DFT results

PBEsol+DMFT gives InTi₂C (space group #194) (ε_[0001] = -1.5%, uniaxial) a Sommerfeld coefficient γ of 3.168 mJ/(mol K²).

PBEsol+DMFT predicts that a (111)-oriented L12 Rh₃Ta surface (4.4 Å thick layer) has a Sommerfeld coefficient γ of 14.896 mJ/(mol K²).

PBEsol+DMFT gives Co₆N (space group #162) a Sommerfeld coefficient γ of 104.58 mJ/(mol K²).

PBEsol+DMFT predicts that BiNiHf (space group #51) has a Sommerfeld coefficient γ of 4.446 mJ/(mol K²).

PBEsol+DMFT predicts that MoZr₂Ca (space group #123) has a Sommerfeld coefficient γ of 8.728 mJ/(mol K²).

PBEsol+DMFT gives a (101̄0)-oriented AgCo surface (space group #164) (4.7 Å thick layer) a Sommerfeld coefficient γ of 81.80 mJ/(mol K²).

PBEsol+DMFT gives ZrNiGeAs (space group #129) a Sommerfeld coefficient γ of 7.640 mJ/(mol K²).

PBEsol+DMFT gives a sheet of VTe2 (space group R3m) (1 layer) a Sommerfeld coefficient γ of 22.458 mJ/(mol K²).